evGW0@r2SCAN run on Mo3Te2SSe3 in #8 finished: computed band gap = 1.20 eV
GW (G₀W₀@r2SCAN) run on thortveitite-type In2Ge2O7 in C2/m finished: computed band gap = 4.53 eV [experiment: band gap = 4.43 eV]
PBEsol+U run on MgZnS2 in #156, uniaxial [1-100] strain of +1% finished: computed band gap = 2.60 eV
PBEsol+D3 run on C6F8O4 in #2, under an applied pressure of 4.5 GPa finished: computed band gap = 2.73 eV